DFT results

r2SCAN+U predicts that MgMnF6 (P-31c) has a largest on-site spin moment (sphere-integrated) of 2.49 μ_B, a mean spin splitting ⟨ΔE_s⟩ of the filled bands (topmost 1 eV) of 0.011 eV, a mean spin splitting ⟨ΔE_s⟩ of the empty bands (lowest 1 eV) of 0.002 eV and a min E(other magnetic orders) − min E(altermagnetic orders) of 0.2 meV per magnetic atom.
HSE06 gives a (100)-oriented surface of orthorhombic BaZnC₂N₄ (Pbca, #61) (Zn-terminated, with N beneath, from the bulk band edges) a surface electron affinity of 0.68 eV.
r2SCAN gives orthorhombic bismuth oxysulphide (Pnnm, #58) a vibrational frequency with the highest IR intensity of 47 1/cm, an intensity of the strongest IR band of 1693 km/mol, a sum of infrared (IR) band intensities of 7063 km/mol and a frequency of the highest polar LO mode of 544 1/cm.
r2SCAN gives monoclinic PtBaP₂ (P2/m, #10) an avg. Im ε_inter for λ from 800 to 2500 nm of 4.5.
r2SCAN predicts that Y2AgAl (Pmma) has a spectral width of the hyperbolic regime of 0.00 eV and an avg. Im ε_inter for λ from 800 to 2500 nm of 28.
r2SCAN+rVV10 with HSE06 band edges gives the Ta₂Se(001)/Ag₂O₃(010) interface (remark: this method failed a lab check: a barrier's change between two metals on one substrate) a Schottky barrier height for electrons of 0.20 eV and a Schottky barrier height for holes of 1.50 eV.
r2SCAN gives tetragonal Pd₈BaAs₄ (I4/m, #87) a width of the spectral range with hyperbolic behavior of 0.00 eV, a C* value in CIELAB colour space of 14, a color coordinate L* of 78, a CIE a* of -1, a yellowness (b*) of 14 and a minimum plasma energy over polarizations of 3.29 eV.
r2SCAN gives SrCd2O3 (P-3m1) a heat of formation of -1.81 eV per atom.
r2SCAN and r2SCAN+rVV10 predicts that monoclinic Sn₂Tl₂S₃ (C2/c, #15) has a low-frequency dielectric constant of 108.0.
r2SCAN gives LiLa2Ge4Si2 (Cmmm) a plasma frequency ω_p of 4.31 eV, a v_F,rms of 7.67 ×10⁵ m/s, a resistivity–mean free path product (ρλ) of 22.3 ×10⁻¹⁶ Ω m², a smallest principal plasma frequency of 1.94 eV, an ω_p,max of 5.29 eV and a ρ_0λ along the best axis of 16.1 ×10⁻¹⁶ Ω m².
r2SCAN predicts that tetragonal Pd₇ScTe₂ (I4/mmm, #139) has an unscreened plasma energy of the conduction electrons of 2.98 eV, a smallest principal value of unscreened ħω_p of 2.68 eV, a negative of the ratio of the real to the imaginary part of the permittivity at 633 nm of 0.08, a fraction of incident sunlight absorbed by an opaque specimen of 42 %, a T_lum (film thickness 10 nm) of 21 % and a spectral width of the hyperbolic regime of 0.00 eV.
r2SCAN predicts that K7BaLu2B15O30 (R32) has a bulk modulus of 59 GPa.
r2SCAN predicts that tetragonal CuAg₂GeSe₄ (I4̄, #82) (remark: metallic, and in good metals electrons carry most of the heat) has a Pugh's ratio B/G of 4.41, a longitudinal wave velocity of 3.66 km/s, a transverse wave speed c_T of 1.53 km/s, an average speed of sound of 1.73 km/s, a θ_D of 178 K and a minimum phonon thermal conductivity of 0.45 W/(m·K).
r2SCAN gives cubic InRh₇ (Fm3̄m, #225) (remark: metallic, and in good metals electrons carry most of the heat) a Pugh's ratio B/G of 1.97, a longitudinal wave velocity of 5.87 km/s, a transverse wave speed c_T of 3.23 km/s, an average speed of sound of 3.60 km/s, a θ_D of 441 K and a minimum phonon thermal conductivity of 1.2 W/(m·K).
r2SCAN+rVV10 predicts that Cs2Pr2ZrSe6 (C2/m) (remark: 4f levels left out) has an E above hull of 30 meV atom⁻¹ and a mass density of 4.79 g/cc.
r2SCAN predicts that La2PdAuAg4 (P1) has a unit-cell edge length a of 5.396 angstrom, a b-axis lattice constant of 5.397 angstrom, a unit-cell parameter c of 5.973 angstrom, a mass density of 9.774 g/cc and a ⟨d_NN⟩ of 2.896 angstrom.
r2SCAN gives a neutral indium vacancy defect (VIn) (10-fold site) in hexagonal In₉Ir₂Sr (P6/mmm, #191) (36-atom cell) an average outward displacement of the defect's nearest neighbors of -0.124 angstrom and a maximum atomic displacement in the host lattice of 0.383 angstrom.
r2SCAN+rVV10 predicts that monoclinic AuBaSbSe₃ (P2₁/m, #11) (remark: has imaginary modes; without LO-TO splitting) has a top zone-centre optical mode of 170 1/cm.
r2SCAN predicts that monoclinic AgRh₂Ba₆ (C2/m, #12) has a principal component of the electric field gradient at the rhodium site of 2.94 ×10²¹ V/m², a Rh-site field-gradient asymmetry parameter of 0.42, a principal component of the electric field gradient at the silver site of -7.41 ×10²¹ V/m² and an Ag-site field-gradient asymmetry parameter of 0.60.
HSE06 with spin–orbit coupling gives conduction electrons in monoclinic CdAg₂SiTe₃S (Cm, #8) a highest power factor normalised by the relaxation time at 300 K of 3.1 ×10¹⁰ W/(m K² s), a highest power factor normalised by the relaxation time at 600 K of 12 ×10¹⁰ W/(m K² s) and a highest power factor normalised by the relaxation time at 900 K of 25 ×10¹⁰ W/(m K² s).
r2SCAN predicts that monoclinic RuHg₂Mg₂O₆ (C2/m, #12) has a m* of holes at 5° from the c-axis of 2.5 m₀, a hole effective mass along the b axis of 10 m₀ and an effective mass of holes at 5° to the bc-plane normal of 22 m₀.
r2SCAN gives tetragonal ordered AlSb₀.₅P₀.₅ (P4̄m2, #115) (remark: signs depend on the cell's orientation) a frequency-doubling coefficient d31 of 30.0 pm/V.
PET-MAD-S 1.6 (machine-learned potential) predicts that tetragonal ZnAg₂La₃ (P4/mmm, #123) has a heat of formation of -0.28 eV per atom.
r2SCAN gives rhombohedral IrPdF₆ (R3̄, #148) an average phonon frequency of the Pd atoms of 156 1/cm, an average phonon frequency of the Ir atoms of 192 1/cm and an average phonon frequency of the F atoms of 319 1/cm.